Calculated properties

Formula, Symmetry, System, Functional, Result
GaRh2LaGe, I4mm, -, r²SCAN, density of states within about 0.4 eV of the Fermi level 0.474 states/eV per atom
IrLaO3, Pnma, "(001) facet, 2 O termination above O, from the bulk band edges", r²SCAN, surface ionization energy 4.44 eV